First-principles data

formula	space group	case	functional	remark	result	expt.
MoCoP	Pnma	(013) surface	r²SCAN	-	specific surface energy 2.36 J m-2	-
AlBP2	P3m1	-2% uniaxial strain along [11-20]	PET-MAD-S 1.6 (machine-learned potential)	-	cell volume per atom 15.7 A^3/atom	-
Tl3CmCl6	P21/c	-	r2SCAN+rVV10	-	occupation n_3p per Cl atom 5.4; barycentre of the filled part of the Cl 3p band referenced to the valence band edge E$_{v}$ -1.96 eV	-
KAl(NH$_{2}$)$_{4}$	C222$_{1}$, orthorhombic	-	HSE	-	calculated smallest valence-to-conduction band separation at the same k-point 4.63 eV; calculated fundamental gap including spin–orbit effects 4.43 eV	-
film of cubic Cu$_{3}$VS$_{4}$ (100) on cubic antiperovskite K$_{3}$OI (100)	-	-	r2SCAN+rVV10	-	shortest interfacial contact distance 1.80 Å	-
A15 Ta$_{3}$Au	Pm$\bar{3}$n, cubic	uniaxially strained by +2.4% along [110]	EAM (force field)	-	strain energy E$_{s}$ 3.923 meV atom⁻¹; σ (uniaxial, tension positive) 2.830 GPa	-
graphite/ML Bi$_{2}$Se$_{3}$ junction	-	-	r2SCAN+rVV10 with HSE06 band edges	this method failed a lab check: a barrier's change between two contacts, against spectra	p-type Schottky barrier 1.52 eV	-
crystalline borazine (BNH$_{2}$)	-	at 2 GPa	rVV10	-	directionally averaged hole effective mass (harmonic mean) 6.011 m_e	-
C$_{12}$H$_{14}$I$_{2}$N$_{2}$	P2$_{1}$/c, monoclinic	-	r2SCAN+rVV10	-	occupation n_2p per C atom 2.7; barycentre of the filled part of the C 2p band referenced to the valence band edge E$_{v}$ -5.79 eV; occupation n_1s per H atom 0.6; barycentre of the filled part of the H 1s band referenced to the valence band edge E$_{v}$ -6.29 eV; occupation n_2p per N atom 2.4; barycentre of the filled part of the N 2p band referenced to the valence band edge E$_{v}$ -6.55 eV	-
Mg$_{2}$CdZn$_{2}$Te$_{5}$	I$\bar{4}$m2, tetragonal	hydrogen interstitial defect ($\mathrm{H_{i}}$)	r2SCAN+rVV10 with HSE06 band edges	-	E(1−/1+) - E$_{VBM}$ 1.04 eV; E$_{CBM}$ - E(1−/1+) 1.28 eV	-
Cd$_{3}$IO$_{6}$	R$\bar{3}$, rhombohedral	-	r²SCAN	-	avg. Bader charge (Cd) 1.34 e; avg. Bader charge (I) 3.08 e; avg. Bader charge (O) -1.19 e	-
BeSn$_{4}$SSe$_{4}$	R3m, rhombohedral	fixed BeZn$_{4}$SSe$_{4}$ cell	r2SCAN+SOC	-	mean density of states in a window of roughly ±0.2 eV centred on E$_{F}$ 0.374 states/eV per atom	-
Rh$_{5}$Ga$_{2}$As	Pbam, orthorhombic	-	r²SCAN	-	occupation n_4s per As atom 1.5; occupied As 4s band center relative to the Fermi level -12.78 eV; occupation n_4p per As atom 3.2; occupied As 4p band center relative to the Fermi level -5.41 eV	-
film of tetragonal Ta$_{2}$Ni (110) on monoclinic In$_{2}$Ge$_{2}$O$_{7}$ (010)	-	-	r2SCAN+rVV10	this method failed a lab check: work of separation	work of interfacial separation 3.62 J m-2	-
Pt$_{3}$Si	C2/m, monoclinic	-	r2SCAN+SOC	The undoped crystal's own electrons and holes change the coefficient by 10 μV/K or more up to 10²¹ per cm³ at 300 K, up to 10²¹ at 600 K and up to 10²¹ at 900 K, and the second set's often at heavier doping and lower temperature too. Those values hang on the overlap, and on giving electrons and holes the same relaxation time	intrinsic thermopower along the third most conductive direction at 300 K 17 μV/K; intrinsic thermopower along the third most conductive direction at 600 K 29 μV/K; intrinsic thermopower along the third most conductive direction at 900 K 27 μV/K	-
tetragonal MoO$_{2}$ (100) on top of β-TeO$_{3}$ (01$\bar{1}$2)	-	-	r2SCAN+rVV10 with HSE06 band edges	this method failed a lab check: a barrier's change between two metals on one substrate	n-type Schottky barrier 1.05 eV; p-type Schottky barrier 2.09 eV	-
SnGe$_{4}$Se$_{5}$	C2/m, monoclinic	-	GGA-PBEsol	-	formation energy per atom -0.28 eV per atom	-
FeRhIr2	Pmm2	193Ir Mössbauer spectrum	r²SCAN	-	⟨δ⟩ relative to Ir metal 0.46 mm/s	-
ScBiSe$_{3}$	P2$_{1}$/m, monoclinic	-	GGA-PBEsol	-	cell volume per atom 27.1 A^3/atom	-
LaMnCo$_{2}$	R$\bar{3}$m, rhombohedral	-	r²SCAN	-	log-log slope of magnetic moment versus volume 0.82; incompressibility K 67.6 GPa	-
C (111) (diamond type) covered by Pt (001)	-	-	r2SCAN+rVV10	this method failed its lab check	work of separation (WoS) 2.33 J m-2; min(W$_{sep}$, 2γ_metal) 2.33 J m-2; Young–Dupré contact angle 94 °	Pt on C (graphite): work of adhesion 1.83 J/m² (2073 K, liquid metal, contact angle)
Zr$_{2}$Sn$_{3}$MoSe$_{12}$	P312, trigonal	-	r2SCAN+rVV10	doubtful: it includes the strain energy of another functional's geometry	formation energy per atom -0.73 eV per atom	-
Y$_{5}$Te$_{5}$Se$_{2}$	C2/m, monoclinic	-	r2SCAN+rVV10	-	interband ε$_{2}$ averaged over 800–2500 nm 3.8	-
Rb3K2CuAs2	R-3m	-	r2SCAN+rVV10	-	effective mass of holes in the a–b plane 3.2 m_e; hole effective mass along c 1.8 m_e	-
Gd$_{2}$ZrO$_{5}$	Cmcm, orthorhombic	(0 0 1) slab, outermost layer Gd, subsurface O, from the bulk band edges	r²SCAN	-	CBM depth below vacuum -0.15 eV	-
Zr$_{2}$RuCu	P4/mmm, tetragonal	-	r²SCAN	-	ρλ figure of merit along the worst transport axis 10.6 ×10⁻¹⁶ Ω m²	-
BaPdAu$_{11}$	C2/m, monoclinic	-	r²SCAN	-	abs(C$_{Q}$) for Pd 91.9 MHz; max. NQR freq. (Pd) 26.2 MHz	-
CsTbS$_{2}$	P6$_{3}$/mmc, hexagonal	hole carriers	HSE	-	Seebeck coefficient at 600 K and a carrier concentration of 1e+18 cm⁻³ 702 μV/K; Seebeck coefficient at 600 K and a carrier concentration of 1e+19 cm⁻³ 504 μV/K; Seebeck coefficient at 600 K and a carrier concentration of 1e+20 cm⁻³ 308 μV/K; Seebeck coefficient at 600 K and a carrier concentration of 1e+21 cm⁻³ 130 μV/K	-
tetragonal BiOCl	-	chlorine-on-oxygen antisite ($\mathrm{Cl_{O}}$), defect formation energy minimized over growth conditions	r2SCAN+rVV10 with HSE06 band edges	-	formation energy (charge +1, Fermi level at VBM) -0.75 eV; formation energy (charge 0, Fermi level at VBM) 2.83 eV; formation energy (charge -1, Fermi level at VBM) 6.76 eV	-
NaMn$_{2}$N$_{3}$	Cmc2$_{1}$, orthorhombic	-	r²SCAN	-	formation energy per atom -0.36 eV per atom	-
Y$_{3}$ZnAl$_{3}$	C2/m, monoclinic	-	r²SCAN	-	elastic stiffness constant C$_{44}$ 67.3 GPa; elastic stiffness constant C$_{55}$ 40.1 GPa; elastic stiffness constant C$_{66}$ 48.1 GPa; elastic stiffness constant C$_{15}$ 3.4 GPa; elastic stiffness constant C$_{25}$ -1.1 GPa; elastic stiffness constant C$_{35}$ 2.4 GPa	-
LiCd$_{2}$InS$_{4}$	Cm, monoclinic	-	PBEsol, with the gap widened to HSE06's	-	electronic dielectric constant with a scissor shift to the HSE06 band gap 4.8; static dielectric constant with the band gap corrected to the HSE06 value 8.5	-